Computed values

DFT (LDA) gives Fe₂Ir in No. 12 a magnetic moment of 4.72 μB/formula unit.